Computed values

NiMnF6 (space group No. 148) by r2SCAN+U -> proportion of the positive part of the thermal expansion coefficient α at room temperature cancelled by phonons with Grüneisen parameter γ < 0, from r2SCAN with a Hubbard U correction 0.00 %, fully quasiharmonic direction-averaged coefficient of linear thermal expansion at room temperature (r²SCAN+U) 21.7 ppm/K, maximum directional thermal expansion coefficient at room temperature (r2SCAN+U) 27.4 ppm/K, minimum directional thermal expansion coefficient at room temperature (r2SCAN+U) 4.3 ppm/K, lowest axial thermal expansivity at room temperature from r2SCAN with a Hubbard U correction 4.3 ppm/K